Sc4Mg3Pt (P4/mmm) by r²SCAN (remark: metallic, and in good metals electrons carry most of the heat) => bulk modulus divided by modulus of rigidity 2.00, speed of longitudinal sound waves 4.93 km/s, shear sound velocity 2.70 km/s, Debye velocity 3.01 km/s, θ_Debye 321 K, glass limit of κ_lat 0.74 W/(m K)
Ba-Ca compound Ba₇Ca₂ (P3̄1m) by r²SCAN (remark: metallic, and in good metals electrons carry most of the heat) => bulk modulus divided by modulus of rigidity 2.08, speed of longitudinal sound waves 2.23 km/s, shear sound velocity 1.21 km/s, Debye velocity 1.35 km/s, θ_Debye 101 K, glass limit of κ_lat 0.16 W/(m K)
Sr2CuAg2 (C2/m) by r²SCAN (remark: metallic, and in good metals electrons carry most of the heat) => bulk modulus divided by modulus of rigidity 2.13, speed of longitudinal sound waves 3.20 km/s, shear sound velocity 1.72 km/s, Debye velocity 1.92 km/s, θ_Debye 190 K, glass limit of κ_lat 0.41 W/(m K)
sodium nickel hydride (NaNiH₃) (Pm3̄m) by r²SCAN => bulk modulus divided by modulus of rigidity 1.19, speed of longitudinal sound waves 6.80 km/s, shear sound velocity 4.28 km/s, Debye velocity 4.71 km/s, θ_Debye 707 K, glass limit of κ_lat 2.2 W/(m K)
CsGaS2-mC16 (C2/c) by r²SCAN+rVV10 => bulk modulus divided by modulus of rigidity 2.09, speed of longitudinal sound waves 2.91 km/s, shear sound velocity 1.57 km/s, Debye velocity 1.75 km/s, θ_Debye 168 K, glass limit of κ_lat 0.35 W/(m K)
lanthanum manganese iron silicide (La₂Mn₃FeSi₄) (P4̄m2) by r²SCAN (remark: metallic, and in good metals electrons carry most of the heat) => bulk modulus divided by modulus of rigidity 1.25, speed of longitudinal sound waves 5.79 km/s, shear sound velocity 3.61 km/s, Debye velocity 3.97 km/s, θ_Debye 452 K, glass limit of κ_lat 1.1 W/(m K)
copper hafnium telluride (Cu₃HfTe₄) (P4̄3m) by r²SCAN+rVV10 (remark: metallic, and in good metals electrons carry most of the heat) => bulk modulus divided by modulus of rigidity 2.05, speed of longitudinal sound waves 2.95 km/s, shear sound velocity 1.60 km/s, Debye velocity 1.79 km/s, θ_Debye 180 K, glass limit of κ_lat 0.39 W/(m K)
TlMo₂O₂Cl₇ (P1̄) by r²SCAN+U+rVV10 => bulk modulus divided by modulus of rigidity 2.22, speed of longitudinal sound waves 2.71 km/s, shear sound velocity 1.44 km/s, Debye velocity 1.61 km/s, θ_Debye 167 K, glass limit of κ_lat 0.38 W/(m K)